First-principles data

GFN1-xTB (tight binding) run on lead selenide [F-43m] finished: cell volume V = 293.6 Å³, number of formula units Z = 4
SevenNet-l3i5 (machine-learned potential) run on SnSi2 [Imm2] finished: cell volume V (Z = 4) = 304.0 Å³, volume per atom = 25.34 Å³
PET-OMat-S (machine-learned potential) run on VWRu [P4/nmm] finished: cell volume V = 87.44 Å³, number of atoms in the cell = 6
r2SCAN+rVV10 run on KAs [P2₁2₁2₁] finished: cell volume V = 487.7 Å³, number of atoms in the cell = 16
r2SCAN+rVV10 run on Hg₂Cd₆ZnTe₃Se₆ [Imm2] finished: cell volume V (Z = 2) = 1069 Å³, volume per atom = 29.70 Å³
PBE+U run on ScIn₂Fe₃O₉ [Cmc2₁] finished: cell volume V (60 atoms) = 718.2 Å³
DFT (PBE) run on ScAl₂N₃ [P-3m1] finished: cell volume V = 134.9 Å³, number of formula units Z = 2
HSE06 hybrid DFT run on Ag₂Cu₂Al₇In [Fmm2] finished: cell volume V (48 atoms) = 859.6 Å³
DFT (PBE) run on sodium hydroxide [I4/m] finished: cell volume V = 278.2 Å³, number of formula units Z = 8
HSE06 hybrid DFT run on Cs₂Ca₂PAs [P4mm] finished: cell volume V = 217.3 Å³, number of formula units Z = 1
DFT (PBE) run on InGaPAs [Cm] finished: cell volume V (16 atoms) = 400.0 Å³, volume per atom = 25.00 Å³
DFT (PBE) run on HgZn₇Se₈ [Pm] finished: cell volume V = 391.1 Å³, number of atoms in the cell = 16
DFT (PBE) run on Cu₂TaNbS₆ [Pmc2₁] finished: cell volume V = 405.7 Å³, number of formula units Z = 2, volume per atom = 20.28 Å³
r2SCAN meta-GGA run on Y₂FeSi [Amm2] finished: cell volume V = 178.4 Å³, number of atoms in the cell = 8, volume per atom = 22.30 Å³
SevenNet-l3i5 (machine-learned potential) run on HZO [R-3m] finished: cell volume V (hexagonal axes) = 200.5 Å³, number of atoms in the cell = 18, volume per atom = 11.14 Å³
DFT (PBEsol) run on CdZnGaAl2 [I4mm] finished: cell volume V (10 atoms) = 182.1 Å³, volume per atom = 18.21 Å³